First-principles data

- tetragonal Ba3Ta2O8 [I41/a]: HSE06 volume per atom 15.9 Å^3/atom